Calculations on B2 TaRu [Pm3̄m] with r2SCAN (remark: the magnetic order is undecided) yield a net spin moment of 0.3 μB per atom.

Calculations on potassium hexafluorophosphate [Fm3̄m] with PBE yield a net spin moment of 0.0 μB per atom.

Calculations on F1 Fe2 O5 P1 [Cc] with PBE yield a net spin moment of 0.0 μB per atom.

Calculations on Rh1 Ru1 Sb2 [P2₁/m] with r²SCAN+rVV10 yield a net spin moment of 0.0 μB per atom.

With HSE06, we obtain for monazite-type lead selenate a net spin moment of 0.0 μB per atom.

Calculations on R8 germanium [R3̄] with r2SCAN yield a net spin moment of 0.0 μB per atom.

With r2SCAN, we obtain for Ag2Be3Te4 [P-4m2] a net spin moment of 0.0 μB per atom.

With r²SCAN+rVV10, we obtain for Pb1 S3 Sn1 [C2/m] a net spin moment of 0.0 μB per atom.

Calculations on In7 Nd1 Rh2 [P4/mmm] with r2SCAN (remark: 4f moments left out) yield a net spin moment of 0.0 μB per atom.

Calculations on La2YbRh2 [Cmmm] with r2SCAN (remark: the magnetic order is undecided) yield a net spin moment of 0.0 μB per atom.

With r2SCAN, we obtain for Sc3Ir3BeSi2 [P-62m] a net spin moment of 0.0 μB per atom.

With r²SCAN+rVV10, we obtain for Au1 Cu1 S2 Tl2 [C2/m] a net spin moment of 0.0 μB per atom.